Calculated properties

- InCrTeO6 [P-31c]: a symmetry test for piezoelectricity (e31,f²/ε)_max 0.0 GPa, d_h 0.0 pC/N, maximum shear piezoelectric coefficient 0.0 pC/N, maximum thickness-shear electromechanical coupling coefficient k² 0.0 %